Computed values

Formula & Symmetry & Case & Theory & Remark & Result & expt. \\
\hline
In2NbCl6 & P21/c & - & r²SCAN+rVV10 & - & antiferromagnetic transition temperature 9.8 K; mean-field critical temperature 18 K; Weiss temperature θ$_W$ 14 K; magnon bandwidth W 18 meV; largest spin-wave velocity 2.9 km/s & - \\
rhombohedral Co$_2$Cu$_5$ (11$\bar{2}$0) surface & No. 166 & t$_{film}$ = 5.0 Å & LDA & - & DOS within ~0.2 eV of E$_F$ 0.653 states/eV per atom; largest on-site spin moment 1.794 μ_B & - \\
tetragonal AsOSbSr$_4$ & No. 107 & - & r²SCAN+rVV10 and r²SCAN & - & main Raman peak position 99 1/cm; Raman peak area percent (strongest line) 53; Raman scattering efficiency of the most intense mode 280 ×10⁻⁹ per cm per sr; Raman efficiency (total) 540 ×10⁻⁹ per cm per sr; orientationally averaged clamped-ion permittivity 6.89 & - \\
monoclinic FeO$_8$P$_2$Zn & No. 11 & calculated at 300 K & r²SCAN+U & metallic, and in good metals electrons carry most of the heat; the lattice part leaves out scattering by electrons, so may be too high & a-axis phonon thermal conductivity κ$_{ph}$ 3.5 W/m·K; κ$_{lat}$ (b axis) 2.8 W/m·K; c-axis lattice thermal conductivity 2.6 W/m·K & - \\
Zn4(P2S6)3 & C2/m & - & r²SCAN+rVV10 & - & b-axis hole effective mass 0.69 m_e; hole eff. mass (27° from ab-plane normal) 3.0 m_e; hole mass 27° off the a-axis 7.7 m_e & - \\
KYMnWO6 & P21 & - & r²SCAN+U & - & site magnetic moment (max.) 4.14 μ_B; μ$_{0M}$ 0.00 T; energetic preference for ferromagnetism over the lowest-lying alternative ordering -4 meV per magnetic atom & - \\
FeAlO3 & R-3 & - & r²SCAN+U & - & VB1–VB2 splitting in the spin channel of the VBM 0.00 eV & - \\
tetragonal I$_3$Li$_7$O$_2$ & No. 139 & - & DD-r²SCANH & - & computed smallest direct gap 6.582 eV & - \\
orthorhombic Ga$_3$Ni$_7$Zn$_2$ & No. 69 & - & r²SCAN & - & enthalpy of formation -0.3 eV atom⁻¹ & - \\
trigonal Al$_3$Mn$_4$V$_2$ (01$\bar{1}$2) surface & No. 164 & - & r²SCAN & - & E$_{vac}$ − E$_F$ 3.8 eV & - \\
orthorhombic silver thioarsenate & No. 31 & Ni$_{As}$ & r²SCAN with HSE06 band edges & - & E(+1/0) - E$_{VBM}$ 0.49 eV; E$_{CBM}$ - E(+1/0) 1.07 eV; E(0/−1) - E$_{VBM}$ 0.93 eV; E$_{CBM}$ - E(0/−1) 0.64 eV; E(−1/−2) - E$_{VBM}$ 1.37 eV; E$_{CBM}$ - E(−1/−2) 0.20 eV & - \\
monoclinic Ba$_2$GaInN & No. 11 & - & r²SCAN+rVV10 & - & shear modulus G 16.8 GPa; Young's modulus of elasticity 43.8 GPa; Poisson coefficient 0.30; density ρ 5.35 g/cm^3; bulk modulus B 36.2 GPa; A$_U$ 0.82 & - \\
trigonal BaO$_6$RuV & No. 149 & - & r²SCAN & - & computed band gap 1.1 eV & - \\
B20 nickel monosilicide & No. 198 & Co$_{Si}$, sublattice concentration 1/16 & rMS-RPBEl & doubtful: it includes the strain energy of another functional's geometry & energy of substitution -1.0 eV & - \\
orthorhombic silver chromate & - & single point on the r2SCAN geometry & G0W0 from r²SCAN, plus r²SCAN's shift by spin-orbit coupling & - & computed band gap 2.3 eV & band gap 1.75 eV \\
hexagonal Al$_6$Ba$_5$ & No. 187 & Sr$_{Ba}$ (16-fold site), sublattice concentration 1/15 & r²SCAN & - & unit-cell edge length a 6.066 Å; c 11.23 Å; ⟨d⟩ from the doped site to its 16 NNs 3.945 Å; ΔV/V (per-atom volumes) -0.634 % & - \\
monoclinic O$_7$Sc$_2$Ti$_2$ & No. 12 & calculated at 600 K & r²SCAN & - & frequency at which the normalised accumulated lattice thermal conductivity for 100 nm crystallites reaches 50% 87 1/cm; frequency at which the normalised accumulated lattice thermal conductivity for 100 nm crystallites reaches 90% 436 1/cm & - \\
orthorhombic HoIrSi & No. 62 & - & r²SCAN & - & R(450 nm) 41 %; R(550 nm) 41 %; R(633 nm) 41 %; R(650 nm) 42 % & - \\
cubic PtSbSe (111) surface & No. 198 & half a plane of Se termination above 3 Sb & r²SCAN & - & E$_{vac}$ − E$_F$ 4.7 eV & - \\
MgZn3Se4 & P-43m & F on Se's site & HSE06 & - & E(+1/−1) - E$_{VBM}$ 2.34 eV; E$_{CBM}$ - E(+1/−1) 0.29 eV & - \\
Ti2Ru3Sb2 & R3m & - & PBEsol & - & directionally averaged hole effective mass (harmonic mean) 0.702 m_e & - \\
orthorhombic Fe$_2$Ga$_6$Sc$_3$ & No. 62 & - & r²SCAN & - & 3d-projected local density of states at the Fermi level per eV per scandium atom 0.62; 3d-projected local density of states at the Fermi level per eV per iron atom 0.74; 4s-projected local density of states at the Fermi level per eV per gallium atom 0.024; 4p-projected local density of states at the Fermi level per eV per gallium atom 0.20 & - \\
amorphous lanthanum oxynitride (LaO$_{1.225}$N$_{0.183}$) & - & - & r²SCAN+rVV10 & a learned potential made the glass & optical dielectric constant 4.72; static dielectric constant 29.3 & - \\
YMo2SbO9 & C2/c & interstitial H, in the growth that favours it most & r²SCAN with HSE06 band edges & - & ΔH$_f$ (E$_F$ = E$_{VBM}$ + E$_g$/2) 0.78 eV & - \\